Calculated properties

According to r2SCAN meta-GGA, CLu₃O₂ (C2/c) has a cell volume per atom of 13.5 A^3/atom.
At the HSE06 hybrid DFT level, a complex of a beryllium dopant on a silicon site and an oxygen dopant on a carbon site in 4H-CSi (P6₃mc) shows an association energy (p-type limit, EF = Ev, > 0 is attractive) of 2.03 eV, an association energy (EF = Ev + Eg/2, > 0 is attractive) of 3.51 eV, an association energy (n-type limit, EF = Ec, > 0 is attractive) of 1.68 eV and an association energy (neutral pair from neutral constituents, > 0 is attractive) of 6.48 eV.
At the r2SCAN meta-GGA level, In₃ScY₅ (P-62m) shows an Y-4d N(EF) per eV per Y atom of 0.64, a Sc-3d N(EF) per eV per Sc atom of 0.53, an In-5s N(EF) per eV per In atom of 0.007 and an In-5p N(EF) per eV per In atom of 0.15.
At the r2SCAN meta-GGA level, BaCa₂La (P4/mmm) shows a plasma frequency ωp of 1.40 eV, a Fermi velocity vF (rms) of 1.99 ×10⁵ m/s, a product of electrical resistivity ρ and carrier mean free path λ of 53.4 ×10⁻¹⁶ Ω m², a minimum plasma frequency of 0.98 eV, a ħω_p (max) of 1.57 eV and a resistivity scaling figure of merit ρλ for the best axis of 43.4 ×10⁻¹⁶ Ω m².
According to HSE06 hybrid DFT, O₃PbRbTl (P2₁/m) has a theoretical smallest direct gap of 2.30 eV, a theoretical energy gap including spin-orbit interaction of 2.17 eV and a theoretical direct gap Eg,dir with spin-orbit coupling included of 2.28 eV.
At the r²SCAN and r²SCAN+rVV10 level, CsHgSe₃Y (Cmcm) shows a static dielectric constant κ of 12.6.
According to HSE06 hybrid DFT, K2ZnCoF6 (P4/mmm) has a theoretical smallest direct gap of 5.11 eV.
According to r2SCAN meta-GGA, NiIr8 (I4/mmm) has a bulk modulus K of 358 GPa.